| Crystal | Space group | System | Method | Largest Sc–ligand distance in the first coordination shell [Å] | Lattice strain Δd/d_0 of the (100) planes [%] |
|---|---|---|---|---|---|
| lanthanum scandium oxide (LaScO₃) | C2/m | -1.5% biaxial strain parallel to (100) | r²SCAN | 2.227 | 1.425 |